First-principles data

* TaMn₂ (space group P6₃/mmc): OFR2 length of lattice vector a 4.774 angstrom, c-axis lattice parameter 7.873 angstrom [observed: a = 4.87, c = 7.95 Å (C14)]
* Ce₇Ni₃ (space group P6₃mc): rVV10 formation energy from the elements -0.19 eV/atom
* LaCrSbO₆ (space group Cc), at T = 300 K: r²SCAN+U 3rd-order/2nd-order force ratio in percent for thermal displacements with classical statistics 15, 4ph percentage of the scattering rate of heat-carrying modes 4, percentage contribution of tunneling to thermal conductivity 8
* magnesium dititanate (MgTi₂O₅) (space group C2/c), electron carriers: HSE06 + spin-orbit coupling thermopower at 900 K for a doping level of 1e+18 cm⁻³ -815 uV/K, thermopower at 900 K for a doping level of 1e+19 cm⁻³ -617 uV/K, thermopower at 900 K for a doping level of 1e+20 cm⁻³ -419 uV/K, thermopower at 900 K for a doping level of 1e+21 cm⁻³ -224 uV/K